{"compound": "orthorhombic AgMnS4Ta", "space_group": "Imma, no. 74", "method": "r2SCAN meta-GGA", "occupied S 3p band center relative to the Fermi level [eV]": -3.75}
{"compound": "orthorhombic ordered Cd0.5Hg0.5Se", "space_group": "Imma, no. 74", "method": "PET-OMAD-S (machine-learned potential)", "volume per atom [Å³/atom]": 22.8}
{"compound": "hexagonal yttrium trialuminide", "space_group": "P63/mmc, no. 194", "method": "r2SCAN meta-GGA", "volume per atom [Å³/atom]": 19.4}
{"compound": "Rh2CoSi", "space_group": "Fm-3m", "method": "r2SCAN meta-GGA", "magnetic moment [Bohr magnetons per atom]": 0.72}
{"compound": "rhombohedral Sb2Se2Te", "space_group": "R3m, no. 160", "method": "HSE06 hybrid DFT", "calculated electronic band gap [eV]": 0.64}
{"compound": "tetragonal ordered Ag2Te0.5Se0.5", "space_group": "P4mm, no. 99", "method": "HSEsol", "calculated electronic band gap [eV]": 1.69}
{"compound": "rhombohedral Li3Se8UY3", "space_group": "R-3m, no. 166", "method": "r2SCAN+rVV10", "volume per atom [Å³/atom]": 24.6}
{"compound": "orthorhombic InRh2Y2", "space_group": "Immm, no. 71", "method": "HSE06 hybrid DFT", "remark": "without LO-TO splitting", "top zone-centre optical mode [cm-1]": 198}
{"compound": "hexagonal Ga3Hf3Nb2", "space_group": "P63/mcm, no. 193", "method": "r2SCAN meta-GGA", "unscreened Drude plasma frequency ħω_p [eV]": 2.52, "minimum unscreened plasma energy over polarizations [eV]": 2.18, "lowest plasmon frequency [eV]": 18.33, "fraction of incident sunlight absorbed by an opaque specimen [%]": 45, "fraction of daylight transmitted by a 10-nm-thick film [%]": 19, "spectral width of the indefinite-permittivity range [eV]": 0.00}
{"compound": "rhombohedral Nb3O6Ti", "space_group": "R-3, no. 148", "system": "free holes", "method": "HSE06 with spin–orbit coupling", "Seebeck coefficient S at T = 600 K and doping concentration 1e+18 cm⁻³ [μV/K]": 730, "Seebeck coefficient S at T = 600 K and doping concentration 1e+19 cm⁻³ [μV/K]": 532, "Seebeck coefficient S at T = 600 K and doping concentration 1e+20 cm⁻³ [μV/K]": 334, "Seebeck coefficient S at T = 600 K and doping concentration 1e+21 cm⁻³ [μV/K]": 138}
{"compound": "4H-silicon carbide", "space_group": "P63mc, no. 186", "system": "lithium incorporated on the silicon sublattice, 2a (0, 0, 0)", "method": "r2SCAN with HSE06 band edges", "remark": "further charges may be stable", "number of singly occupied orbitals in the 0 charge state": 3, "number of singly occupied orbitals in the -1 charge state": 2, "number of singly occupied orbitals in the -2 charge state": 1, "number of singly occupied orbitals in the -3 charge state": 0.00}
{"compound": "orthorhombic CdS3SeZn3", "space_group": "Amm2, no. 38", "method": "DFT-LDA", "formation energy [eV per atom]": -0.76}
{"compound": "orthorhombic MgS2SeSn2", "space_group": "Immm, no. 71", "method": "r2SCAN meta-GGA", "formation energy [eV per atom]": -0.74}
{"compound": "D022 niobium trialuminide", "method": "r2SCAN meta-GGA", "mass per unit volume [g cm⁻³]": 4.58, "energy relative to competing phases [meV per atom]": -79, "cohesive energy of the solid [eV per atom]": 4.78, "density of states at the Fermi level [per eV per atom]": 0.13, "measured": "NbAl3 (DO22, I4/mmm): density 4.5 g/cm³ (approximate)"}
{"compound": "Mn3Sc3S8", "space_group": "C2/m", "method": "r2SCAN meta-GGA", "11 component of the elastic stiffness tensor in Voigt notation [GPa]": 114, "12 component of the elastic stiffness tensor in Voigt notation [GPa]": 54.7, "13 component of the elastic stiffness tensor in Voigt notation [GPa]": 50.6, "22 component of the elastic stiffness tensor in Voigt notation [GPa]": 122, "23 component of the elastic stiffness tensor in Voigt notation [GPa]": 51.1, "33 component of the elastic stiffness tensor in Voigt notation [GPa]": 126}
{"compound": "TiZrVTe6", "space_group": "Cm", "method": "MS-PBEl", "average DOS within approximately ±0.2 eV of the Fermi level [states/eV per atom]": 0.313, "spin polarisation of the electronic states near the Fermi level [%]": 30.21, "maximum site-projected spin moment [μB]": 1.771}